Ta4GeB2As (space group P-6m2) was studied in r2SCAN meta-GGA, where its Ge-site Vzz equals -13.5 ×10²¹ V/m², its ηQ(Ge) equals 0.00, its absolute value of the nuclear quadrupole coupling constant of germanium equals 64.1 MHz, its position of the highest-frequency peak in the germanium NQR spectrum equals 10.7 MHz, its B-site Vzz equals 0.00 ×10²¹ V/m² and its As-site Vzz equals -2.82 ×10²¹ V/m².

Within WC, Mg2Al3GaO8 (space group Cm, No. 8) (remark: doubtful: it includes the strain energy of another functional's geometry) is found to have an alloy formation enthalpy from the Cmcm parent compounds MgAl2O4 and MgGa2O4 of 6.040 meV per atom.

Within r2SCAN+SOC, CsLiTiSe3 (space group Cmcm) is found to have an electronic band gap at the r2SCAN+SOC level of 1.04 eV.

Within r2SCAN+U, MgMnVF6 (space group P42nm, No. 102) is found to have an E above hull of 5 meV per atom and a D_calc of 3.71 g/cc.

Within r2SCAN meta-GGA, MgPt2 (space group Cmcm, No. 63) is found to have a width of the energy range where the principal components of Re ε differ in sign of 0.00 eV and an avg. Im ε_inter for λ from 800 to 2500 nm of 41.

Within HISS, an ultrathin sheet of ZrSn2S4Se2 (space group C2/m, No. 12) (2-layer) is found to have a computed minimum direct energy gap of 2.188 eV and a hole conductivity effective mass (directional harmonic mean) of 0.497 m0.

Mg6MnSe8 (space group Fm-3m) was studied in r2SCAN meta-GGA, where its number of electrons in occupied 3d states per Mn atom equals 5.3, its band center ε_3d − E_VBM of occupied Mn states equals -3.13 eV, its number of electrons in occupied 4p states per Se atom equals 5.2 and its band center ε_4p − E_VBM of occupied Se states equals -2.26 eV.

Within r2SCAN meta-GGA, CaLaSn4 (space group Cmcm, No. 63) is found to have a small-sphere absorption in water over the 400–700 nm range of 14 μm²/μm³ and a small-sphere absorption in water over the 700–1350 nm range of 4.0 μm²/μm³.